r²SCAN run on V3AlC (Cmcm) finished: vibrational entropy S_vib at T = 50 K = 3.0 J/(mol K), vibrational entropy S_vib at T = 100 K = 18.0 J/(mol K), vibrational entropy S_vib at T = 200 K = 59.5 J/(mol K), vibrational entropy S_vib at T = 298 K = 95.0 J/(mol K), vibrational entropy S_vib at T = 600 K = 171.0 J/(mol K), vibrational entropy S_vib at T = 1000 K = 232.0 J/(mol K)
r²SCAN run on Li3As (P63/mmc) finished: Cv (T = 50 K) = 14.8 J/(mol K), Cv (T = 100 K) = 40.0 J/(mol K), Cv (T = 200 K) = 72.0 J/(mol K), Cv (T = 298 K) = 85.2 J/(mol K), Cv (T = 600 K) = 95.6 J/(mol K), Cv (T = 1000 K) = 98.4 J/(mol K)
r2SCAN+rVV10 run on Ti₀.₇₄Ta₀.₁₉Ba₀.₀₇O₂.₀₂₅ glass (remark: a learned potential made the glass) finished: vibrational entropy at 300 K = 2.23 k_B per atom, zero point energy E_ZP = 72.6 meV atom⁻¹
r²SCAN run on intermetallic YScZn₃ (No. 12) finished: ΔE_hull = 89 meV atom⁻¹, cohesive energy (E_coh) = 2.86 eV atom⁻¹, D(E_F) = 0.39 per eV per atom, band-structure Sommerfeld coefficient γ_band = 4.65 mJ/(mol K²), crystal density = 5.60 g/cc